Simulation summary

We ran r²SCAN on orthorhombic AgCuSn8 (C222) and found that its cell volume V is 496.0 Å³, its number of formula units Z is 2 and its volume per atom is 24.80 Å³.
When trigonal ReMoWSe9 (P3m1) is calculated with PBE, the unit-cell volume is 370.4 Å³ and the number of formula units Z is 1.
When orthorhombic B3AlSb4 (Amm2) is calculated with PET-OMat-S (machine-learned potential), the unit-cell volume (Z = 2) is 341.4 Å³.
When rhombohedral In2S2Te (R3m) is calculated with r2SCAN+rVV10, the unit-cell volume (hexagonal axes, Z = 3) is 377.8 Å³ and the volume per atom is 25.19 Å³.
When Li2ZnGe (F-43m) is calculated with PBE, the volume of the unit cell is 234.6 Å³ and the number of atoms in the cell is 16.
We ran PBEsol on Lu4NO3 (Pm-3m) and found that its unit-cell volume is 100.8 Å³, its number of atoms in the cell is 8 and its volume per atom is 12.60 Å³.
We ran PBEsol on tetragonal Ca2InO3Cl (P4/nmm) and found that its unit cell volume (14 atoms) is 222.1 Å³.
We ran LDA on Ba2Nb2O7 (C2/m) and found that its volume of the conventional unit cell (Z = 2) is 425.4 Å³.
When trigonal KMgSbCl6 (P312) is calculated with PBEsol+D3, the cell volume (9 atoms) is 248.2 Å³.
We ran GFN1-xTB (tight binding) on trigonal Bi2TeSe (P3m1) and found that its unit-cell volume is 345.1 Å³ and its number of formula units Z is 3.
When cubic Ga4AsP3 (P-43m) is calculated with PBE, the volume of the conventional unit cell is 172.2 Å³ and the number of formula units Z is 1.
We ran SevenNet-0 (machine-learned potential) on cubic IrIn6Sn2O8 (Fm-3m) and found that its cell volume (Z = 4) is 1134 Å³.
When orthorhombic Ba3Al2Si2 (Immm) is calculated with r²SCAN, the cell volume (Z = 2) is 443.1 Å³.
When cubic Laves phase LuAl2 is calculated with PET-OMat (a learned potential that was trained on PBE), at its own relaxed structure and not DFT's, the cell volume V is 466.3 Å³ and the number of atoms in the cell is 24.
We ran r²SCAN on cubic BaSiCl6 (Fm-3m) and found that its volume of the unit cell is 1161 Å³ and its number of formula units Z is 4.
We ran r2SCAN+D3(BJ) on rhombohedral Bi3S4 (R-3m) and found that its unit cell volume (hexagonal axes, 21 atoms) is 549.4 Å³.
When triclinic N2H8ThW6S20Br8Cl6 (P-1) is calculated with HSE06+D3, the conventional cell volume (51 atoms) is 1075 Å³ and the volume per atom is 21.07 Å³.
We ran r²SCAN on tetragonal Y2Au3Al4Sn (P-4m2) and found that its unit-cell volume is 201.0 Å³ and its number of formula units Z is 1.
We ran PET-OMat-S (machine-learned potential) on trigonal TaMoN2 (P-3m1) and found that its conventional cell volume (4 atoms) is 41.85 Å³.
We ran r²SCAN on monoclinic MgHg3S2SeTe (Cm) and found that its volume of the conventional unit cell is 451.3 Å³, its number of atoms in the cell is 16 and its volume per atom is 28.21 Å³.
We ran r²SCAN on monoclinic Mg31WC48 (Cm) and found that its unit-cell volume (160 atoms) is 1730 Å³ and its volume per atom is 10.81 Å³.
When orthorhombic V4WCr3N4 (Amm2) is calculated with HSE06, the unit cell volume (Z = 2) is 234.0 Å³.
When orthorhombic Ti5Pd9P7 (Amm2) is calculated with r²SCAN, the unit cell volume is 609.0 Å³, the number of atoms in the cell is 42 and the volume per atom is 14.50 Å³.
We ran LDA on CuPt-ordered InGaAs2 and found that its cell volume V (hexagonal axes, 12 atoms) is 297.2 Å³.